SrRu2Pb2 (I4/mmm)
functional: PBEsol+DMFT
electronic specific-heat coefficient γ: 7.060 mJ/(mol K²)

Sr2Ga3Si (P-6m2)
functional: r²SCAN
hull distance: 33 meV per atom
cohesive energy Ec: 3.37 eV/atom
density of states at the Fermi energy: 0.36 per eV per atom
γ_band: 5.16 mJ/(mol K²)
mass density: 4.61 g/cc

MgCoRhSn (F-43m)
functional: r²SCAN
hull distance: 60 meV per atom
cohesive energy Ec: 4.11 eV/atom
density of states at the Fermi energy: 0.25 per eV per atom
γ_band: 2.36 mJ/(mol K²)
mass density: 8.37 g/cc
formation energy E_f calculated with spin–orbit coupling (SOC): -0.324 eV/atom

TiRhCoSn (F-43m), (110)-oriented surface, 8.7 Å film
functional: PBEsol+DMFT
remark: not the ground state
electronic specific-heat coefficient γ: 11.180 mJ/(mol K²)

PtPd2Mg (P4/mmm)
functional: GGA-PBEsol
minimum optical phonon frequency ω_min at the Γ point (imaginary modes negative): 129.6 cm^-1
mean linear thermal expansivity at room temperature: 11.09 10⁻⁶/K
Grüneisen γ(300 K): 2.110
heat capacity at room temperature under constant pressure: 98.60 J/(mol K)
absolute entropy at 298.15 K: 139.56 J/(mol K)

Ca2Pd4InSi3 (P-4m2)
functional: r²SCAN
hull distance: 60 meV per atom
cohesive energy Ec: 4.43 eV/atom
density of states at the Fermi energy: 0.46 per eV per atom
γ_band: 10.9 mJ/(mol K²)
mass density: 6.32 g/cc

MoGe2C3 (P3m1), on the lattice of MoSi2C3
functional: PBEsol+DMFT
electronic specific-heat coefficient γ: 2.814 mJ/(mol K²)

Y2Al3Ge2 (C2/m)
functional: r²SCAN
hull distance: 37 meV per atom
cohesive energy Ec: 4.41 eV/atom
density of states at the Fermi energy: 0.30 per eV per atom
γ_band: 4.90 mJ/(mol K²)
mass density: 4.85 g/cc

EuRu(PO4)2 (C2/m)
functional: r²SCAN
hull distance: 12 meV per atom
cohesive energy Ec: 5.53 eV/atom
density of states at the Fermi energy: 0.67 per eV per atom
γ_band: 19.0 mJ/(mol K²)
mass density: 4.93 g/cc

Co3PdNi4 (C2/m), -1% biaxial strain in the (100) plane
functional: PBEsol+DMFT
electronic specific-heat coefficient γ: 172.80 mJ/(mol K²)

MgTaNi2 (P4/mmm)
functional: GGA-PBEsol
minimum optical phonon frequency ω_min at the Γ point (imaginary modes negative): 146.0 cm^-1
mean linear thermal expansivity at room temperature: 7.061 10⁻⁶/K
Grüneisen γ(300 K): 0.886
heat capacity at room temperature under constant pressure: 96.60 J/(mol K)
absolute entropy at 298.15 K: 135.60 J/(mol K)

In3Te4 (R-3m)
functional: r2SCAN+rVV10
vib. entropy (50 K): 71.4 J/(mol K)
vib. entropy (100 K): 159.6 J/(mol K)
vib. entropy (200 K): 270.2 J/(mol K)
vib. entropy (298 K): 337.4 J/(mol K)
vib. entropy (600 K): 458.5 J/(mol K)
vib. entropy (1000 K): 547.4 J/(mol K)

bowieite (Rh2S3)
functional: r²SCAN
vib. entropy (50 K): 4.5 J/(mol K)
vib. entropy (100 K): 23.0 J/(mol K)
vib. entropy (200 K): 70.5 J/(mol K)
vib. entropy (298 K): 109.5 J/(mol K)
vib. entropy (600 K): 189.5 J/(mol K)
vib. entropy (1000 K): 252.0 J/(mol K)

La5InSn2 (I4/mcm)
functional: r²SCAN
hull distance: 33 meV per atom
cohesive energy Ec: 4.28 eV/atom
density of states at the Fermi energy: 0.74 per eV per atom
γ_band: 13.92 mJ/(mol K²)
mass density: 6.46 g/cc
formation energy E_f calculated with spin–orbit coupling (SOC): -0.714 eV/atom

Cs2Yb2AsP (P4mm)
functional: r2SCAN+rVV10
hull distance: 42 meV per atom
cohesive energy Ec: 3.13 eV/atom
density of states at the Fermi energy: 0.35 per eV per atom
γ_band: 4.92 mJ/(mol K²)
mass density: 5.79 g/cc
formation energy E_f calculated with spin–orbit coupling (SOC): -1.002 eV/atom

YScAs2 (R-3m)
functional: r²SCAN
minimum optical phonon frequency ω_min at the Γ point (imaginary modes negative): 148.4 cm^-1
mean linear thermal expansivity at room temperature: 9.860 10⁻⁶/K
linear thermal expansion coefficient perpendicular to the c axis at room temperature: 10.03 10⁻⁶/K
linear thermal expansion coefficient parallel to the c axis at room temperature: 9.511 10⁻⁶/K
Grüneisen γ(300 K): 1.469
heat capacity at room temperature under constant pressure: 95.64 J/(mol K)